| Compound | Space group | System | Method | Result |
|---|---|---|---|---|
| MgCrF5 | C2/c | spins 90° spiral | HSE06 | magnetic moment 0.00 μ_B/atom |
| monoclinic Ag8Al3 | #12 | - | r2SCAN | avg. Im ε_inter for λ from 800 to 2500 nm 18 |